{"compound": "D022 titanium trialuminide", "space_group": "I4/mmm, No. 139", "method": "PBEsol", "volume of the unit cell [Å³]": 124.5, "number of atoms in the cell": 8}
{"compound": "Pd8Au", "space_group": "I4/mmm", "method": "r²SCAN", "unit cell volume (Z = 2) [Å³]": 274.3}
{"compound": "TaTiC2", "space_group": "Pmmn", "method": "PET-OMAD-S (machine-learned potential)", "conventional cell volume [Å³]": 83.42, "number of atoms in the cell": 8}
{"compound": "rhombohedral ScCuAu4Zn2", "space_group": "R-3m, No. 166", "method": "r²SCAN", "unit-cell volume (hexagonal axes, Z = 3) [Å³]": 389.8}
{"compound": "monoclinic TiIBr2", "space_group": "C2/m, No. 12", "method": "r²SCAN+U+rVV10", "cell volume (Z = 4) [Å³]": 505.6}
{"compound": "orthorhombic MnNiO2", "space_group": "Cmmm, No. 65", "method": "PBEsol", "cell volume V (Z = 4) [Å³]": 150.4}
{"compound": "monoclinic CaCuP4O12", "space_group": "C2/c, No. 15", "method": "r²SCAN", "unit cell volume [Å³]": 911.5, "number of atoms in the cell": 72, "volume per atom [Å³]": 12.66}
{"compound": "triclinic Mg2Cd2Zn2Se3S3", "space_group": "P1, No. 1", "method": "LDA", "unit cell volume [Å³]": 276.4, "number of formula units Z": 1}